First-principles data

Rb2SiBrCl5 (I4mm, No. 107) by r²SCAN+rVV10 -> ⟨q_Bader⟩(Rb) 0.87 e, ⟨q_Bader⟩(Si) 2.79 e, ⟨q_Bader⟩(Br) -0.68 e, ⟨q_Bader⟩(Cl) -0.77 e
C10H9N3O4 (P-1, No. 2) by r²SCAN+rVV10 -> ⟨q_Bader⟩(C) 0.16 e, ⟨q_Bader⟩(H) 0.23 e, ⟨q_Bader⟩(O) -0.63 e, ⟨q_Bader⟩(N) -0.36 e
cesium ytterbium sulfide CsYbS2 (R-3m, No. 166) by r²SCAN+rVV10 -> ⟨q_Bader⟩(Cs) 0.78 e, ⟨q_Bader⟩(Yb) 1.88 e, ⟨q_Bader⟩(S) -1.33 e
hafnium gallium arsenide Hf2GaAs3 (P-4m2, No. 115) by r²SCAN -> ⟨q_Bader⟩(Hf) 1.69 e, ⟨q_Bader⟩(Ga) -0.08 e, ⟨q_Bader⟩(As) -1.10 e
PdPt5As (P4/mmm) by r²SCAN -> ⟨q_Bader⟩(Pd) 0.13 e, ⟨q_Bader⟩(Pt) -0.14 e, ⟨q_Bader⟩(As) 0.55 e
RbAuI2Br2 (P21/c, No. 14) by r²SCAN+rVV10 -> ⟨q_Bader⟩(Rb) 0.86 e, ⟨q_Bader⟩(Au) 0.31 e, ⟨q_Bader⟩(I) -0.20 e, ⟨q_Bader⟩(Br) -0.39 e
FeRh2Ir (Cm) by r²SCAN -> ⟨q_Bader⟩(Fe) 0.72 e, ⟨q_Bader⟩(Rh) -0.17 e, ⟨q_Bader⟩(Ir) -0.38 e
ordered Mg0.75Zn0.25Pt3 (P4/mmm, No. 123) by r²SCAN -> ⟨q_Bader⟩(Mg) 1.66 e, ⟨q_Bader⟩(Pt) -0.48 e, ⟨q_Bader⟩(Zn) 0.80 e
C16H12O5 (P-1, No. 2) by r²SCAN+rVV10 -> ⟨q_Bader⟩(C) 0.28 e, ⟨q_Bader⟩(H) 0.12 e, ⟨q_Bader⟩(O) -1.18 e
strontium actinium technetium nitride SrAcTcN4 (P21/m, No. 11) by r²SCAN -> ⟨q_Bader⟩(Sr) 1.59 e, ⟨q_Bader⟩(Ac) 2.10 e, ⟨q_Bader⟩(Tc) 1.86 e, ⟨q_Bader⟩(N) -1.39 e
ordered PtSb0.75As0.25 (P-6m2, No. 187) by r²SCAN -> ⟨q_Bader⟩(Pt) -0.61 e, ⟨q_Bader⟩(Sb) 0.75 e, ⟨q_Bader⟩(As) 0.19 e
barium palladium gold antimonide Ba2PdAu3Sb4 (P-4m2, No. 115) by r²SCAN+rVV10 -> ⟨q_Bader⟩(Ba) 1.33 e, ⟨q_Bader⟩(Pd) -0.50 e, ⟨q_Bader⟩(Au) -0.78 e, ⟨q_Bader⟩(Sb) 0.04 e
thallium silver cobalt bromide TlAgCo2Br6 (C2/c, No. 15) by r²SCAN+U+rVV10 -> ⟨q_Bader⟩(Tl) 0.70 e, ⟨q_Bader⟩(Ag) 0.55 e, ⟨q_Bader⟩(Co) 1.09 e, ⟨q_Bader⟩(Br) -0.57 e
manganese chromium telluride Mn2CrTe6 (P-31m, No. 162) by r²SCAN+rVV10 -> ⟨q_Bader⟩(Mn) 0.84 e, ⟨q_Bader⟩(Cr) 0.96 e, ⟨q_Bader⟩(Te) -0.44 e
Ta-Pd-Sn compound Ta2Pd9Sn (P4/mmm, No. 123) by r²SCAN -> ⟨q_Bader⟩(Ta) 1.60 e, ⟨q_Bader⟩(Pd) -0.43 e, ⟨q_Bader⟩(Sn) 0.65 e
yttrium ruthenium rhodium boride YRu2RhB (P4/mmm, No. 123) by r²SCAN -> ⟨q_Bader⟩(Y) 1.70 e, ⟨q_Bader⟩(Ru) -0.42 e, ⟨q_Bader⟩(Rh) -0.60 e, ⟨q_Bader⟩(B) -0.26 e
Y-Pt-Au compound Y5PtAu2 (Pbam, No. 55) by r²SCAN -> ⟨q_Bader⟩(Y) 1.55 e, ⟨q_Bader⟩(Pt) -2.93 e, ⟨q_Bader⟩(Au) -2.42 e
Y-Rh-Pd-Zn compound YRhPdZn (F-43m, No. 216) by r²SCAN -> ⟨q_Bader⟩(Y) 1.66 e, ⟨q_Bader⟩(Rh) -0.99 e, ⟨q_Bader⟩(Pd) -0.83 e, ⟨q_Bader⟩(Zn) 0.16 e
magnesium copper silicide Mg2CuSi2 (C2/m, No. 12) by r²SCAN -> ⟨q_Bader⟩(Mg) 1.61 e, ⟨q_Bader⟩(Cu) -0.69 e, ⟨q_Bader⟩(Si) -1.27 e
Ba2Pd4AuGa3 (P-4m2) by r²SCAN -> ⟨q_Bader⟩(Ba) 1.29 e, ⟨q_Bader⟩(Pd) -0.69 e, ⟨q_Bader⟩(Au) -0.57 e, ⟨q_Bader⟩(Ga) 0.24 e
Mg-Pd-Au-In compound MgPdAuIn (F-43m, No. 216) by r²SCAN -> ⟨q_Bader⟩(Mg) 1.62 e, ⟨q_Bader⟩(Pd) -0.91 e, ⟨q_Bader⟩(Au) -1.27 e, ⟨q_Bader⟩(In) 0.55 e
Ca-Sn compound CaSn5 (Immm, No. 71) by r²SCAN -> ⟨q_Bader⟩(Ca) 1.39 e, ⟨q_Bader⟩(Sn) -0.28 e
AgCrSnSe4 (Imma) by r²SCAN -> ⟨q_Bader⟩(Ag) 0.35 e, ⟨q_Bader⟩(Cr) 1.28 e, ⟨q_Bader⟩(Sn) 1.37 e, ⟨q_Bader⟩(Se) -0.75 e
Li(H2SO4)3(HSO4) (P1, No. 1) by r²SCAN+rVV10 -> ⟨q_Bader⟩(Li) 0.93 e, ⟨q_Bader⟩(H) 0.68 e, ⟨q_Bader⟩(S) 4.07 e, ⟨q_Bader⟩(O) -1.37 e